| formula | space group | theory | formation energy [eV per atom] |
|---|---|---|---|
| TiV3(PO4)6 | R3, No. 146 | r²SCAN+U | -2.50 |
| TaSeS | Pm, No. 6 | rev-vdW-DF2 | -1.00 |
| NiRe2O8·4H2O | P-1, No. 2 | r²SCAN+U+rVV10 | -1.40 |
| Ti3O4 | Cmc2_1, No. 36 | r²SCAN+U | -2.99 |